Calculated properties

* CsZr2(PO4)3 [R-3c, #167], at 300 K: DFT (r2SCAN) lattice thermal conductivity 2.0 W/(m K), isotopically pure lattice thermal conductivity 2.0 W/(m K), lattice thermal conductivity in 100 nm grains 1.8 W/(m K), lattice thermal diffusivity 1.1 mm²/s, isochoric heat capacity 1.86 MJ/(m³ K), heat capacity weighted anharmonic linewidth percent of frequency 2.6
* orthorhombic SiS2 [Ibam], at 600 K: r2SCAN+rVV10 lattice thermal conductivity (c) 15 W/(m K)
* CuAuF6 [P2_1/c, #14], at 300 K: DFT (r2SCAN) lattice thermal conductivity (a) 4.5 W/(m K), lattice thermal conductivity (b) 5.1 W/(m K), lattice thermal conductivity (c) 4.6 W/(m K)
* SrYAgSe2S [Cmcm, #63], at 300 K: DFT (r2SCAN) lattice thermal conductivity 1.6 W/(m K), isotopically pure lattice thermal conductivity 1.6 W/(m K), lattice thermal conductivity in 100 nm grains 1.2 W/(m K), lattice thermal diffusivity 0.98 mm²/s, isochoric heat capacity 1.61 MJ/(m³ K), heat capacity weighted anharmonic linewidth percent of frequency 2.8
* SnP2O6F2 [P-3, #147], at 600 K: r2SCAN+rVV10 lattice thermal conductivity 2.4 W/(m K), isotopically pure lattice thermal conductivity 2.4 W/(m K), lattice thermal conductivity in 100 nm grains 2.0 W/(m K), lattice thermal diffusivity 0.89 mm²/s, isochoric heat capacity 2.70 MJ/(m³ K), heat capacity weighted anharmonic linewidth percent of frequency 5.4
* CrSnO4 [C2/m, #12], at 600 K: r2SCAN+U lattice thermal conductivity 12 W/(m K), isotopically pure lattice thermal conductivity 13 W/(m K), lattice thermal conductivity in 100 nm grains 9.1 W/(m K), lattice thermal diffusivity 3.5 mm²/s, isochoric heat capacity 3.50 MJ/(m³ K), heat capacity weighted anharmonic linewidth percent of frequency 2.8
* IrS4 [P2_1/c, #14], at 300 K: r2SCAN+rVV10 (remark: metallic, and in good metals electrons carry most of the heat; the lattice part leaves out scattering by electrons, so may be too high) lattice thermal conductivity (a) 6.2 W/(m K), lattice thermal conductivity (b) 18 W/(m K), lattice thermal conductivity (c) 21 W/(m K)
* La2SeSF2 [P4mm], at 300 K: DFT (r2SCAN) lattice thermal conductivity (a) 3.6 W/(m K), lattice thermal conductivity (b) 3.6 W/(m K), lattice thermal conductivity (c) 3.1 W/(m K)
* Ga2(SeO3)3 [P6_3/m, #176], at 600 K: DFT (r2SCAN) lattice thermal conductivity 2.7 W/(m K), isotopically pure lattice thermal conductivity 2.7 W/(m K), lattice thermal conductivity in 100 nm grains 2.0 W/(m K), lattice thermal diffusivity 1.2 mm²/s, isochoric heat capacity 2.14 MJ/(m³ K), heat capacity weighted anharmonic linewidth percent of frequency 4.7
* MgMnGa4Se8 [P-4, #81], at 300 K: r2SCAN+rVV10 lattice thermal conductivity (a) 5.3 W/(m K), lattice thermal conductivity (b) 5.3 W/(m K), lattice thermal conductivity (c) 7.2 W/(m K)
* ZnInAlS4 [I-4], at 300 K: DFT (r2SCAN) lattice thermal conductivity (a) 9.7 W/(m K), lattice thermal conductivity (b) 9.7 W/(m K), lattice thermal conductivity (c) 11 W/(m K)
* Cu2AlBS4 [I-4, #82], at 300 K: DFT (r2SCAN) lattice thermal conductivity (a) 6.7 W/(m K), lattice thermal conductivity (b) 6.7 W/(m K), lattice thermal conductivity (c) 8.0 W/(m K)